r²SCAN run on HfTi2N2 (hafnium titanium nitride) in Immm finished: calculated band gap = 0.00 eV
r²SCAN run on non-crystalline Si0.55Ta0.25Sc0.2O1.256N0.513 (remark: a learned potential made the glass) finished: energy of formation per atom = -2.441 eV atom⁻¹
r²SCAN run on CaIr4In2Ge4 (calcium iridium indium germanide) in I-42m finished: energy above the ground-state hull = 0.0 meV atom⁻¹, cohesion energy = 5.16 eV atom⁻¹, ρ_calc = 10.58 g/cm³, ΔHf (incl. SOC) = -0.513 eV atom⁻¹
rVV10 run on Hf2S2Se4Zr in C2/m finished: heat of formation = -1.43 eV atom⁻¹